DFT results

AgTeF6 in P-31c by r2SCAN => Bader partial charge averaged over Ag sites 0.99 e, Bader partial charge averaged over Te sites 3.13 e, Bader partial charge averaged over F sites -0.69 e
WPt5 in Cmmm by r2SCAN => Bader partial charge averaged over W sites 1.47 e, Bader partial charge averaged over Pt sites -0.29 e
beta-thorium(IV) silicate by r2SCAN => Bader partial charge averaged over Th sites 2.91 e, Bader partial charge averaged over Si sites 3.31 e, Bader partial charge averaged over O sites -1.56 e
TlCoSbCl6 in P312 by r2SCAN+U+rVV10 => Bader partial charge averaged over Tl sites 0.79 e, Bader partial charge averaged over Co sites 1.28 e, Bader partial charge averaged over Sb sites 1.71 e, Bader partial charge averaged over Cl sites -0.63 e
NaAgSn2Br6 in R3 by r2SCAN+rVV10 => Bader partial charge averaged over Na sites 0.87 e, Bader partial charge averaged over Ag sites 0.54 e, Bader partial charge averaged over Sn sites 1.20 e, Bader partial charge averaged over Br sites -0.63 e
ordered SrSe0.5S0.5 in R-3m by r2SCAN+rVV10 => Bader partial charge averaged over Sr sites 1.51 e, Bader partial charge averaged over Se sites -1.50 e, Bader partial charge averaged over S sites -1.53 e
C6H6AgClO4 in Cmcm by r2SCAN+rVV10 => Bader partial charge averaged over Ag sites 0.71 e, Bader partial charge averaged over H sites 0.10 e, Bader partial charge averaged over C sites -0.06 e, Bader partial charge averaged over O sites -1.04 e, Bader partial charge averaged over Cl sites 3.27 e
K2Pb(SeO4)2 in R-3m by r2SCAN => Bader partial charge averaged over K sites 0.89 e, Bader partial charge averaged over Pb sites 1.54 e, Bader partial charge averaged over Se sites 2.95 e, Bader partial charge averaged over O sites -1.15 e
AgBeAsO4 in I-4 by r2SCAN => Bader partial charge averaged over Ag sites 0.71 e, Bader partial charge averaged over Be sites 1.77 e, Bader partial charge averaged over As sites 2.88 e, Bader partial charge averaged over O sites -1.34 e
Mn2RuIr9 in P4/mmm by r2SCAN => Bader partial charge averaged over Mn sites 1.02 e, Bader partial charge averaged over Ru sites 0.42 e, Bader partial charge averaged over Ir sites -0.27 e
NbVAl in Pnma by r2SCAN => Bader partial charge averaged over Nb sites 0.08 e, Bader partial charge averaged over V sites 0.20 e, Bader partial charge averaged over Al sites -0.28 e
Rb2CuScCl6 in Fm-3m by r2SCAN+rVV10 => Bader partial charge averaged over Rb sites 0.88 e, Bader partial charge averaged over Cu sites 0.75 e, Bader partial charge averaged over Sc sites 1.98 e, Bader partial charge averaged over Cl sites -0.75 e
diniobium trioxide (Nb2O3) in C2/c by r2SCAN => Bader partial charge averaged over Nb sites 1.91 e, Bader partial charge averaged over O sites -1.28 e
TiCoAl in Pnma by r2SCAN => Bader partial charge averaged over Ti sites 1.30 e, Bader partial charge averaged over Co sites -2.73 e, Bader partial charge averaged over Al sites 1.44 e
HfCo2Zn in Fm-3m by r2SCAN => Bader partial charge averaged over Hf sites 1.43 e, Bader partial charge averaged over Co sites -0.69 e, Bader partial charge averaged over Zn sites -0.06 e
Na3Gd(BO3)2 in P21/c by r2SCAN => Bader partial charge averaged over Na sites 0.88 e, Bader partial charge averaged over Gd sites 2.20 e, Bader partial charge averaged over B sites 2.39 e, Bader partial charge averaged over O sites -1.60 e
Y2Pt9Ge in P4/mmm by r2SCAN => Bader partial charge averaged over Y sites 1.81 e, Bader partial charge averaged over Pt sites -0.49 e, Bader partial charge averaged over Ge sites 0.81 e
Ba2IrF8 in C2/m by r2SCAN => Bader partial charge averaged over Ba sites 1.75 e, Bader partial charge averaged over Ir sites 2.19 e, Bader partial charge averaged over F sites -0.71 e
Zr3Co8Pt in R3m by r2SCAN => Bader partial charge averaged over Zr sites 1.53 e, Bader partial charge averaged over Co sites -0.43 e, Bader partial charge averaged over Pt sites -1.17 e
LiAgYCl5 in C2/c by r2SCAN+rVV10 => Bader partial charge averaged over Li sites 0.91 e, Bader partial charge averaged over Ag sites 0.60 e, Bader partial charge averaged over Y sites 2.19 e, Bader partial charge averaged over Cl sites -0.74 e
Mg2CoNi2Zn5 in P4/mbm by r2SCAN => Bader partial charge averaged over Mg sites 1.58 e, Bader partial charge averaged over Co sites -0.08 e, Bader partial charge averaged over Ni sites -0.95 e, Bader partial charge averaged over Zn sites -0.24 e
CrFe7Al4 in P-3m1 by r2SCAN => Bader partial charge averaged over Cr sites 0.35 e, Bader partial charge averaged over Fe sites -0.80 e, Bader partial charge averaged over Al sites 1.31 e
ZrTi6Bi6 in P6/mmm by r2SCAN => Bader partial charge averaged over Zr sites 1.27 e, Bader partial charge averaged over Ti sites 0.85 e, Bader partial charge averaged over Bi sites -1.06 e
rubidium copper trichloride (RbCuCl3) in C2/c by r2SCAN+U+rVV10 => Bader partial charge averaged over Rb sites 0.88 e, Bader partial charge averaged over Cu sites 1.01 e, Bader partial charge averaged over Cl sites -0.63 e